Calculated properties

TaMnNi5Rh intermetallic [Pmmm] (+1.6% uniaxial strain along [010], other dimensions held) was studied in LDA, where its mean density of states in a window of roughly ±0.2 eV centred on EF equals 0.820 states/eV per atom, its spin polarisation of the electronic states near the Fermi level equals 11.62 % and its maximum spin magnetic moment on a single atom equals 3.237 μ_B.
Within MS1, TaZnGa2 [P4/mmm] is found to have a mean density of states in a window of roughly ±0.2 eV centred on EF of 0.464 states/eV per atom and an average band velocity magnitude at EF of 6.651 10⁵ m/s.
Within PBEsol, CoMn [Pnma] is found to have a mean density of states in a window of roughly ±0.2 eV centred on EF of 1.084 states/eV per atom, a modulus of rigidity (Hill average) of 177.8 GPa, a VRH-averaged elastic modulus E of 447.9 GPa, a ν (Hill average) of 0.260, a polycrystalline P-wave velocity of 7.614 km s⁻¹ and a vt (polycrystal) of 4.339 km s⁻¹.
SnGeSi4C4 [Cm] was studied in PBEsol, where its mean density of states in a window of roughly ±0.2 eV centred on EF equals 0.088 states/eV per atom.
Within r2SCAN+rVV10, ZrVSe2Te2 [P2/m] (on the lattice of ZrHfSe2Te2) is found to have a mean density of states in a window of roughly ±0.2 eV centred on EF of 0.377 states/eV per atom, a spin polarisation of the electronic states near the Fermi level of 52.09 % and a maximum spin magnetic moment on a single atom of 1.731 μ_B.
The (11-20) surface plane of calcium platinum phosphide (CaPtP) [P-6m2] (22.1 Å film) was studied in optB86b-vdW, where its mean density of states in a window of roughly ±0.2 eV centred on EF equals 0.487 states/eV per atom.
MoCo2B4 [Immm] was studied in LDA, where its mean density of states in a window of roughly ±0.2 eV centred on EF equals 0.256 states/eV per atom.
Within PBEsol, LuPdCuSn intermetallic [F-43m] is found to have a mean density of states in a window of roughly ±0.2 eV centred on EF of 0.333 states/eV per atom, an average band velocity magnitude at EF of 6.461 10⁵ m/s, a modulus of rigidity (Hill average) of 30.25 GPa, a VRH-averaged elastic modulus E of 83.70 GPa, a C11 of 137.9 GPa and a C12 of 110.5 GPa.
Within r2SCAN+rVV10, Mn2B2Si [Cmmm] (-2.4% biaxial strain in the (001) plane, other dimensions held) is found to have a mean density of states in a window of roughly ±0.2 eV centred on EF of 0.339 states/eV per atom, a strain-induced change in total energy of 25.11 meV/atom and a direction-averaged in-plane stress σip (positive for tension) of -21.31 GPa.
V6NbMo [Amm2] was studied in LDA, where its mean density of states in a window of roughly ±0.2 eV centred on EF equals 1.583 states/eV per atom.
titanium gallium germanide (Ti4GaGe) [P4/mmm] (on the lattice of V4GaGe) was studied in rSCAN, where its mean density of states in a window of roughly ±0.2 eV centred on EF equals 0.611 states/eV per atom.
Ag3PdNi intermetallic [P2/m] (at 4 GPa) was studied in HSE06, where its mean density of states in a window of roughly ±0.2 eV centred on EF equals 0.259 states/eV per atom.
A (10-10)-oriented slab of indium bismuth oxide (InBiO2) (about 9 Å thick (on the ordered crystal's own axes), with Sb for the outermost Bi) was studied in HISS+SOC (remark: doubtful), where its mean density of states in a window of roughly ±0.2 eV centred on EF equals 0.131 states/eV per atom.
Within N12, La2Ir4GeSi3 [P-4m2] (-3.6% biaxial strain in the (001) plane) is found to have a mean density of states in a window of roughly ±0.2 eV centred on EF of 0.631 states/eV per atom, a strain-induced change in total energy of 40.63 meV/atom and a direction-averaged in-plane stress σip (positive for tension) of -10.65 GPa.
TaRh2 intermetallic [Cmmm] was studied in r2SCAN, where its mean density of states in a window of roughly ±0.2 eV centred on EF equals 0.453 states/eV per atom.
The (1 0 0) surface plane of ScGeSe [P4/nmm] (5.5 Å film) was studied in r2SCAN (remark: doubtful), where its mean density of states in a window of roughly ±0.2 eV centred on EF equals 0.359 states/eV per atom.
Within BEEF-vdW, La2RhSn4 intermetallic [Amm2] is found to have a mean density of states in a window of roughly ±0.2 eV centred on EF of 0.576 states/eV per atom.
hafnium zirconium molybdenum nitride (HfZr2MoN4) [P3m1] was studied in rev-vdW-DF2, where its mean density of states in a window of roughly ±0.2 eV centred on EF equals 0.566 states/eV per atom.
Hf2CSe MAX phase was studied in LDA, where its mean density of states in a window of roughly ±0.2 eV centred on EF equals 0.183 states/eV per atom.
Within r2SCAN, PdSn4 intermetallic [Ccce] is found to have a mean density of states in a window of roughly ±0.2 eV centred on EF of 0.325 states/eV per atom.
Ti2TaAl5 [Pmmm] was studied in r2SCAN, where its mean density of states in a window of roughly ±0.2 eV centred on EF equals 0.379 states/eV per atom, its modulus of rigidity (Hill average) equals 90.96 GPa, its VRH-averaged elastic modulus E equals 221.1 GPa, its ν (Hill average) equals 0.215, its polycrystalline P-wave velocity equals 6.828 km s⁻¹ and its vt (polycrystal) equals 4.113 km s⁻¹.
VIrNi intermetallic [P63/mmc] was studied in HSE06, where its mean density of states in a window of roughly ±0.2 eV centred on EF equals 0.356 states/eV per atom, its modulus of rigidity (Hill average) equals 120.2 GPa, its VRH-averaged elastic modulus E equals 317.6 GPa, its C11 equals 479.9 GPa, its C12 equals 258.9 GPa and its C13 equals 145.2 GPa.
Within r2SCAN, gold nickel vanadium sulfide (AuNi2VS4) [P-42m] (on the lattice of AgNi2VS4) is found to have a mean density of states in a window of roughly ±0.2 eV centred on EF of 0.588 states/eV per atom, a spin polarisation of the electronic states near the Fermi level of -88.10 % and a maximum spin magnetic moment on a single atom of 0.701 μ_B.
Ti2Mn2Co2AlGe [P-4m2] was studied in r2SCAN (remark: doubtful), where its mean density of states in a window of roughly ±0.2 eV centred on EF equals 0.907 states/eV per atom, its spin polarisation of the electronic states near the Fermi level equals -48.01 %, its C11 equals 164.7 GPa, its C12 equals 91.41 GPa, its C13 equals 112.7 GPa and its C33 equals 146.2 GPa.